At the HSE06 hybrid DFT level, IrGa4Al [I4/mcm] shows a near-Fermi-level density of states (DOS, window half-width ≈ 0.4 eV) of 0.276 states/eV per atom, an isotropic shear modulus μ (Hill approximation) of 41.82 GPa, an E_Hill of 111.3 GPa, a C11 of 173.3 GPa, a C12 of 51.49 GPa and a C13 of 75.63 GPa.